Calculated properties

La4Ni3FeO12 in P-1 by r2SCAN+U → plasma frequency ωp 2.67 eV, root mean square (RMS) electron velocity on the Fermi surface 5.01 ×10⁵ m/s, resistivity–mean free path product (ρλ) 36.4 ×10⁻¹⁶ Ω m², minimum unscreened plasma frequency 2.54 eV, largest principal plasma frequency 2.79 eV, resistivity scaling figure of merit ρλ for the best axis 34.2 ×10⁻¹⁶ Ω m²
AlTa4S8 in F-43m by DFT-r2SCAN → plasma frequency ωp 1.57 eV, root mean square (RMS) electron velocity on the Fermi surface 2.02 ×10⁵ m/s, resistivity–mean free path product (ρλ) 41.8 ×10⁻¹⁶ Ω m²
Ti₂MnPtC in No. 123 by DFT-r2SCAN → plasma frequency ωp 3.32 eV, root mean square (RMS) electron velocity on the Fermi surface 2.63 ×10⁵ m/s, resistivity–mean free path product (ρλ) 14.2 ×10⁻¹⁶ Ω m², minimum unscreened plasma frequency 1.66 eV, largest principal plasma frequency 3.89 eV, resistivity scaling figure of merit ρλ for the best axis 10.7 ×10⁻¹⁶ Ω m²
Fe₅Co in No. 65 by DFT-r2SCAN → plasma frequency ωp 6.31 eV, root mean square (RMS) electron velocity on the Fermi surface 5.64 ×10⁵ m/s, resistivity–mean free path product (ρλ) 9.34 ×10⁻¹⁶ Ω m², minimum unscreened plasma frequency 6.14 eV, largest principal plasma frequency 6.62 eV, resistivity scaling figure of merit ρλ for the best axis 7.95 ×10⁻¹⁶ Ω m²
Ba₃Cu₂Ga₄ in No. 187 by DFT-r2SCAN → plasma frequency ωp 3.18 eV, root mean square (RMS) electron velocity on the Fermi surface 4.42 ×10⁵ m/s, resistivity–mean free path product (ρλ) 25.0 ×10⁻¹⁶ Ω m², minimum unscreened plasma frequency 1.53 eV, largest principal plasma frequency 3.74 eV, resistivity scaling figure of merit ρλ for the best axis 18.7 ×10⁻¹⁶ Ω m²
Ni5Pd3 in P4/mmm by DFT-r2SCAN → plasma frequency ωp 5.97 eV, root mean square (RMS) electron velocity on the Fermi surface 3.96 ×10⁵ m/s, resistivity–mean free path product (ρλ) 7.20 ×10⁻¹⁶ Ω m², minimum unscreened plasma frequency 4.97 eV, largest principal plasma frequency 6.42 eV, resistivity scaling figure of merit ρλ for the best axis 5.89 ×10⁻¹⁶ Ω m²
PaUS₄ in No. 141 by DFT-r2SCAN → plasma frequency ωp 0.62 eV, root mean square (RMS) electron velocity on the Fermi surface 0.80 ×10⁵ m/s, resistivity–mean free path product (ρλ) 112 ×10⁻¹⁶ Ω m², minimum unscreened plasma frequency 0.42 eV, largest principal plasma frequency 0.70 eV, resistivity scaling figure of merit ρλ for the best axis 89.2 ×10⁻¹⁶ Ω m²
Ba4Au2Zn in Cm by DFT-r2SCAN → plasma frequency ωp 1.83 eV, root mean square (RMS) electron velocity on the Fermi surface 2.58 ×10⁵ m/s, resistivity–mean free path product (ρλ) 40.9 ×10⁻¹⁶ Ω m², minimum unscreened plasma frequency 1.64 eV, largest principal plasma frequency 2.11 eV, resistivity scaling figure of merit ρλ for the best axis 31.4 ×10⁻¹⁶ Ω m²
Ti₄Nb₂Zn₃C₃ in No. 15 by DFT-r2SCAN → plasma frequency ωp 2.33 eV, root mean square (RMS) electron velocity on the Fermi surface 2.53 ×10⁵ m/s, resistivity–mean free path product (ρλ) 24.8 ×10⁻¹⁶ Ω m², minimum unscreened plasma frequency 1.94 eV, largest principal plasma frequency 2.53 eV, resistivity scaling figure of merit ρλ for the best axis 21.1 ×10⁻¹⁶ Ω m²
Hf₉InAl₂ in No. 123 by DFT-r2SCAN → plasma frequency ωp 3.20 eV, root mean square (RMS) electron velocity on the Fermi surface 3.21 ×10⁵ m/s, resistivity–mean free path product (ρλ) 16.1 ×10⁻¹⁶ Ω m², minimum unscreened plasma frequency 3.16 eV, largest principal plasma frequency 3.22 eV, resistivity scaling figure of merit ρλ for the best axis 15.8 ×10⁻¹⁶ Ω m²
Tl₂Se in No. 164 by r2SCAN+rVV10 → plasma frequency ωp 0.66 eV, root mean square (RMS) electron velocity on the Fermi surface 3.84 ×10⁵ m/s, resistivity–mean free path product (ρλ) 485 ×10⁻¹⁶ Ω m², minimum unscreened plasma frequency 0.62 eV, largest principal plasma frequency 0.73 eV, resistivity scaling figure of merit ρλ for the best axis 376 ×10⁻¹⁶ Ω m²
MgPt₄Cu₃ in No. 51 by DFT-r2SCAN → plasma frequency ωp 4.82 eV, root mean square (RMS) electron velocity on the Fermi surface 5.53 ×10⁵ m/s, resistivity–mean free path product (ρλ) 12.9 ×10⁻¹⁶ Ω m², minimum unscreened plasma frequency 4.54 eV, largest principal plasma frequency 5.06 eV, resistivity scaling figure of merit ρλ for the best axis 10.5 ×10⁻¹⁶ Ω m²